First-principles data

* Rb2Ag2CdHgSe4 in No. 21: HSE unit cell volume 565.7 Å³, number of formula units Z 2
* 3C-AlN: SCAN unit cell volume (8 atoms) 83.50 Å³, volume per atom 10.44 Å³
* Fe5Si2Ge in I4/mmm: LDA unit cell volume 164.9 Å³, number of formula units Z 2
* L12 AlCu3: rSCAN unit cell volume 48.32 Å³, number of formula units Z 1